First-principles data

monoclinic Ga₄Zr₃O₁₂ (#12); DFT-r2SCAN; cell volume: 466.3 Å³; number of atoms in the cell: 38; volume per atom: 12.27 Å³
monoclinic W₂S₂SeTe (#8); r²SCAN+D3(BJ); conventional cell volume: 491.0 Å³; number of formula units Z: 4
tetragonal MgFeGa (#107); SevenNet-0 (machine-learned potential) (remark: not the ground state); unit cell volume: 87.94 Å³; number of formula units Z: 2; volume per atom: 14.66 Å³
orthorhombic Cd₃ZnTe₂Se₂ (#35); SevenNet-0 (machine-learned potential); volume of the unit cell: 500.7 Å³; number of atoms in the cell: 16
tetragonal CsK₂AgO₂ (#139); DFT-HSE06; cell volume V (12 atoms): 291.5 Å³
orthorhombic CaMnO(SeO₃) (#19); r²SCAN+U; cell volume: 421.1 Å³; number of atoms in the cell: 28
BaAlGaB2O7 (R3); DFT-PBEsol; unit cell volume (hexagonal axes): 546.0 Å³; number of formula units Z: 3; volume per atom: 15.17 Å³
tetragonal GaAlP₂ (#115); SevenNet-0 (machine-learned potential); conventional cell volume (4 atoms): 83.54 Å³; volume per atom: 20.88 Å³